Simulation summary

r²SCAN with HSE06 band edges predicts that the F self-interstitial (F_{i}) in zinc tin fluoride ZnSnF6 in #148 has a (+1/0) defect level above the top of the valence band of 1.16 eV, a (+1/0) defect level below the bottom of the conduction band of 5.20 eV, a (0/−1) defect level above the top of the valence band of 2.39 eV and a (0/−1) defect level below the bottom of the conduction band of 3.97 eV.
r2SCAN gives Mo2FePt in P4/mmm an avg. Bader charge (Mo) of 0.50 e, an avg. Bader charge (Fe) of -0.19 e and an avg. Bader charge (Pt) of -0.81 e.
r²SCAN+rVV10 predicts that the (110) surface of Al4CON2 in I-42m (remark: from the mean of two faces 0.6 eV apart) has a surface semilocal EA of 3.22 eV and a surface semilocal ionization energy of 5.66 eV.
r²SCAN+rVV10 with HSE06 band edges gives the Hf self-interstitial (Hf_{i}) in hafnium tin sulfide HfSnS3 in #62 (remark: further charges may be stable) an emission FWHM at room temperature for electron capture in charge state +4 of 0.29 eV.
HSE06 + spin-orbit coupling predicts that mobile electrons in Lu2O2(O2) in #12 has a (S²σ/τ)_max at room temperature of 37 ×10¹⁰ W/(m K² s), a (S²σ/τ)_max at T = 600 K of 62 ×10¹⁰ W/(m K² s) and a (S²σ/τ)_max at T = 900 K of 77 ×10¹⁰ W/(m K² s).
r²SCAN + spin-orbit coupling predicts that Mg3BN3 in #123 (remark: The undoped crystal's own electrons and holes change the coefficient by 10 μV/K or more up to 10¹⁸ per cm³ at 600 K and up to 10¹⁹ at 900 K, and the second set's often at heavier doping and lower temperature too. Those values, of which some even have their sign reversed, hang on the gap, and on giving electrons and holes the same relaxation time. r2SCAN usually makes a gap too narrow. HSE06 gives these bands a gap of 1.26 eV) has an intrinsic Seebeck coefficient along the a axis at 600 K of -128 μV/K, an intrinsic Seebeck coefficient along the a axis at 900 K of -58 μV/K, an intrinsic c-axis thermopower at 600 K of -571 μV/K and an intrinsic c-axis thermopower at 900 K of -389 μV/K.
r²SCAN+rVV10 predicts that the manganese aluminum telluride MnAl2Te4 in #111 has a TN of 27 K, a mean-field ordering temperature of 35 K, a θCW of -53 K and a magnon bandwidth W of 4.5 meV.
r2SCAN gives intermetallic Ti4V4Mo3 in #12 an average volume per atom of 15.3 Å3/atom.